DFT results

formula & space group & system & functional & result & experiment \\
\hline
GePdSi & P4/nmm & - & PBEsol & electronic DOS in a window of about ±0.2 eV centered on the Fermi energy 0.481 states/eV per atom; free-carrier plasma energy averaged over all directions 7.736 eV; unscreened plasma energy in the basal plane 7.630 eV; c-axis Drude plasma frequency 7.945 eV; (ρλ)_avg over directions 7.696 10⁻¹⁶ Ω m²; product of resistivity and electron mean free path in the ab plane 7.922 10⁻¹⁶ Ω m² & - \\
Ni2IrCuAl2 & P-4m2 & - & PW91 & electronic DOS in a window of about ±0.2 eV centered on the Fermi energy 0.715 states/eV per atom & - \\
full-Heusler SnNi$_{2}$Zr & - & - & PBEsol & electronic DOS in a window of about ±0.2 eV centered on the Fermi energy 0.574 states/eV per atom; mean Fermi speed 3.774 10⁵ m/s; ν$_{H}$ 0.355; polycrystalline P-wave velocity 5.118 km s⁻¹; polycrystalline shear wave velocity 2.426 km s⁻¹; elastic Debye temperature θ$_{D}$ 328.7 K & Debye temperature 318 K (Heusler) \\
ordered W$_{0.25}$Mo$_{0.75}$ & P4/mmm & - & PBEsol & electronic DOS in a window of about ±0.2 eV centered on the Fermi energy 0.545 states/eV per atom; mean Fermi speed 4.829 10⁵ m/s; free-carrier plasma energy averaged over all directions 7.935 eV; unscreened plasma energy in the basal plane 8.004 eV; c-axis Drude plasma frequency 7.795 eV; (ρλ)_avg over directions 6.712 10⁻¹⁶ Ω m² & - \\
NaAlSi & P4/nmm & - & revPBE+D3(BJ) & electronic DOS in a window of about ±0.2 eV centered on the Fermi energy 0.119 states/eV per atom & - \\
Cu$_{2}$TaTi & Pmmm & - & PBEsol & electronic DOS in a window of about ±0.2 eV centered on the Fermi energy 0.939 states/eV per atom; mean Fermi speed 4.011 10⁵ m/s; G$_{Hill}$ 55.73 GPa; E$_{Hill}$ 150.5 GPa; free-carrier plasma energy averaged over all directions 6.174 eV; (ρλ)_avg over directions 6.541 10⁻¹⁶ Ω m² & - \\
HfZr2N3 & I4/mmm & - & optB88-vdW & electronic DOS in a window of about ±0.2 eV centered on the Fermi energy 0.317 states/eV per atom & - \\
Cu$_{2}$Ge & P4/nmm & - & PBE & electronic DOS in a window of about ±0.2 eV centered on the Fermi energy 0.370 states/eV per atom & - \\
CuRuMo$_{2}$ & P4mm & with the lattice vectors of Ti$_{2}$RuCu & LDA & electronic DOS in a window of about ±0.2 eV centered on the Fermi energy 1.080 states/eV per atom; mean Fermi speed 2.440 10⁵ m/s & - \\
RuZrSr$_{2}$O$_{6}$ & I4/m & biaxial ε$_{∥}$ = +1%, (001) plane & LDA & electronic DOS in a window of about ±0.2 eV centered on the Fermi energy 0.317 states/eV per atom; DOS spin polarization near E$_{F}$ -64.95 %; largest atomic spin magnetic moment 1.384 μB & - \\
rock-salt ScAs & Fm-3m & - & WC & electronic DOS in a window of about ±0.2 eV centered on the Fermi energy 0.137 states/eV per atom; free-carrier plasma energy averaged over all directions 3.106 eV; (ρλ)_avg over directions 37.75 10⁻¹⁶ Ω m² & - \\
AuInSe2 & P3m1 & - & PBE+D3(BJ)+SOC & electronic DOS in a window of about ±0.2 eV centered on the Fermi energy 0.201 states/eV per atom; mean Fermi speed 2.972 10⁵ m/s & - \\
ZnNaSb & P4/nmm & - & r2SCAN & electronic DOS in a window of about ±0.2 eV centered on the Fermi energy 0.065 states/eV per atom & - \\
LaCu2 & P6/mmm & +1.6% uniaxial strain along [0001] & PBEsol & electronic DOS in a window of about ±0.2 eV centered on the Fermi energy 0.599 states/eV per atom; mean Fermi speed 5.488 10⁵ m/s; free-carrier plasma energy averaged over all directions 5.235 eV; unscreened plasma energy in the basal plane 5.628 eV; c-axis Drude plasma frequency 4.344 eV; (ρλ)_avg over directions 11.01 10⁻¹⁶ Ω m² & - \\
Tl$_{3}$Ca & Pm$\bar{3}$m & - & PBEsol & electronic DOS in a window of about ±0.2 eV centered on the Fermi energy 0.543 states/eV per atom; mean Fermi speed 8.987 10⁵ m/s; G$_{Hill}$ 16.15 GPa; E$_{Hill}$ 42.74 GPa; elastic stiffness constant C$_{11}$ 54.37 GPa; elastic stiffness constant C$_{12}$ 33.22 GPa & - \\
NbAlCO & P3m1 & with the lattice vectors of AlNbCN & PBEsol & electronic DOS in a window of about ±0.2 eV centered on the Fermi energy 0.190 states/eV per atom; mean Fermi speed 3.965 10⁵ m/s; free-carrier plasma energy averaged over all directions 2.631 eV; unscreened plasma energy in the basal plane 2.561 eV; c-axis Drude plasma frequency 2.765 eV; (ρλ)_avg over directions 32.09 10⁻¹⁶ Ω m² & - \\